First-principles data

| compound | symmetry | method | result |
|---|---|---|---|
| tetragonal Sn2CO2 | I-4m2, tetragonal | r2SCAN+rVV10 | cell volume V 141.8 Å³; number of atoms in the cell 10 |
| monoclinic SnZnPSb | Cc, monoclinic | PBEsol | conventional cell volume (Z = 4) 420.3 Å³ |
| yellow thallium(I) iodide | - | r2SCAN+rVV10 | unit-cell volume (8 atoms) 305.5 Å³ |
| orthorhombic Ag2Sc5Si8 | Imm2, orthorhombic | r²SCAN | volume of the unit cell 522.9 Å³; number of atoms in the cell 30 |
| trigonal TaSi2C3 | P3m1, trigonal | PBEsol | unit cell volume (12 atoms) 139.0 Å³ |
| SnO2 | C2/m | r²SCAN | unit cell volume 375.3 Å³; number of formula units Z 10 |
| scheelite-type BaWO4 | I41/a | r2SCAN+rVV10 | volume of the conventional unit cell (24 atoms) 397.4 Å³; volume per atom 16.56 Å³ |
| AgCoNI3 | P-31m | r2SCAN+U+rVV10 | unit-cell volume (12 atoms) 446.8 Å³ |
| trigonal MgTlLi2SbSe4 | P3m1, trigonal | r2SCAN+rVV10 | unit cell volume 224.4 Å³; number of formula units Z 1 |
| Pd6Se | Pnma | r2SCAN+rVV10 | unit cell volume 439.3 Å³; number of atoms in the cell 28; volume per atom 15.69 Å³ |
| LaYCu2Sb4 | P4mm | LDA | cell volume 181.2 Å³; number of atoms in the cell 8 |
| BaAuGa | P63/mmc | r²SCAN | cell volume V (Z = 2) 171.2 Å³; volume per atom 28.53 Å³ |